r2SCAN+rVV10 shifted to the HSE06 gap run on (O2)ZrF5 (Cmmm) finished: energy at which direct absorption first reaches 10 per micrometre = 1.40 eV, limiting efficiency of a 0.5-micrometre-thick solar cell based on the direct absorption spectrum = 29.1 %
r2SCAN run on Mg₂SnN (R3̄m) finished: absorption cross section per particle volume (C_abs/V) for a small sphere immersed in water, 400 to 700 nm = 18 μm²/μm³, absorption cross section per particle volume (C_abs/V) for a small sphere immersed in water, 700 to 1350 nm = 2.9 μm²/μm³
r2SCAN run on HfZr₃Zn₈ (P3m1) finished: shear elastic modulus = 71.9 GPa, Young's modulus E = 179 GPa, Poisson's ratio (μ) = 0.24, ρ = 8.20 g/cm³, incompressibility K = 116 GPa, universal elastic anisotropy (AU) = 0.01
r2SCAN run on TiNbPt₂ (P4/mmm) finished: imaginary part of the interband dielectric function at 0.5 eV = 19, imaginary part of the interband dielectric function at 0.75 eV = 21, imaginary part of the interband dielectric function at 1 eV = 29, imaginary part of the interband dielectric function at 1.25 eV = 37, imaginary part of the interband dielectric function at 1.5 eV = 43, imaginary part of the interband dielectric function at 2 eV = 26
r2SCAN run on amorphous Si59La41 oxynitride with 23% N (remark: a learned potential made the glass) finished: energy of formation (E_form) = -2.819 eV/atom
r2SCAN run on Zr2Rh (I4/mcm), (110) surface, ending in half a plane of Zr over Zr finished: work function Φ = 3.42 eV
r2SCAN run on Ca₃Pd₄Bi₂ (C2/m) finished: width of the hyperbolic region = 0.32 eV, ⟨ε2^inter⟩ (800–2500 nm) = 25
r2SCAN+rVV10 run on α-titanium nitride bromide finished: maximum phonon frequency = 811 1/cm, highest Γ-point LO phonon wavenumber = 736 1/cm, average phonon frequency = 311 1/cm, Debye temperature θD from the average phonon frequency = 597 K, widest phononic band gap = 0 1/cm, vibrational zero-point energy = 57.8 meV atom⁻¹
r2SCAN run on MgZr4N5 (C2/m) finished: formation energy = -1.81 eV/atom
r2SCAN with spin–orbit coupling run on AgBiSeS (P6₃mc), electrons in the conduction band (remark: The undoped crystal's own electrons and holes change the coefficient by 10 μV/K or more up to 10¹⁸ per cm³ at 600 K and up to 10¹⁹ at 900 K, and the second set's often at heavier doping and lower temperature too. Those values hang on the gap, and on giving electrons and holes the same relaxation time. r2SCAN usually makes a gap too narrow. HSE06 gives these bands a gap of 0.85 eV) finished: (S²σ/τ)_max at T = 300 K = 3.8 ×10¹⁰ W/(m K² s), (S²σ/τ)_max at T = 600 K = 11 ×10¹⁰ W/(m K² s), (S²σ/τ)_max at T = 900 K = 19 ×10¹⁰ W/(m K² s)
r2SCAN+rVV10 run on TlCdCl₂F (P2₁/m) finished: formation energy = -1.65 eV/atom
Stillinger-Weber (force field) run on HgZn₄S₄Te (R3m) finished: Voigt–Reuss–Hill shear modulus = 33.40 GPa, Young's modulus (Voigt–Reuss–Hill average) = 90.06 GPa, C11 = 167.6 GPa, C12 = 86.24 GPa, C13 = 66.63 GPa, C33 = 129.1 GPa
HSE06 run on CaBiO₃ (R3̄) finished: energy at which optical absorption first reaches 10 per micrometre = 2.158 eV, 589 nm reflectivity = 28.89 %, refractive index at 589 nm = 3.303, k at 589 nm = 0.251, refractive index at 193 nm = 2.547, k at 193 nm = 1.142
HSE06 run on CsBa₂Br₅ (Cmcm) finished: calculated bandgap = 5.70 eV
r2SCAN+rVV10 shifted to the HSE06 gap run on MnC10O2N8H8 (P-1) finished: calculated absorption onset relative to the band gap = 0.01 eV, energy at which direct absorption first reaches 10 per micrometre = 2.62 eV, direct absorption coefficient at 589 nm = 0.00 per μm, limiting efficiency of a 0.5-micrometre-thick solar cell based on the direct absorption spectrum = 7.5 %
r2SCAN+rVV10 run on SiSeS (Cmmm) finished: Si–S nearest-neighbor distance = 2.13 Å, Si–Se nearest-neighbor distance = 2.29 Å